First-principles data

Q: What does r²SCAN+U give for Fe1 O4 Sb2 (space group P4_2/mbc, no. 135)?
A: The electron effective mass for density of states calculations is 1.9 m₀, the effective density of states for electrons at T = 300 K is 6.6e+19 cm⁻³, the separation between the lowest conduction band and the next one of the same spin is 0.15 eV, the valence band DOS mass is 28 m₀, the Nv at 300 K is 3.7e+21 cm⁻³ and the spacing between the uppermost valence band and the next one of like spin is 0.00 eV.

Q: What does r²SCAN shifted to the HSE06 gap give for calcium thiogallate (CaGa2S4) (space group P2_1/c, no. 14)?
A: The refractive index at 53° from [001] at a wavelength of 589 nm is 2.29, the n (E ∥ b, λ = 589 nm) is 2.29 and the principal refractive index at 589 nm (34° from a) is 2.34.